First-principles data

Formula & Symmetry & Functional & Result \\
\hline
Ba$_{5}$Sb$_{2}$OSe & P4/mmm & PBEsol & unit-cell volume 326.4 Å³; number of formula units Z 1 \\
SrSiN2 & P21/c & r2SCAN & unit-cell volume 220.3 Å³; number of atoms in the cell 16 \\
Ga2GeAs2 & Imm2 & r2SCAN+rVV10 & unit-cell volume 451.6 Å³; number of formula units Z 4 \\
K2NiF4-type Ca2GeO4 & I4/mmm & rigid-ion Morse (force field) & unit-cell volume 164.3 Å³; number of formula units Z 2; volume per atom 11.73 Å³ \\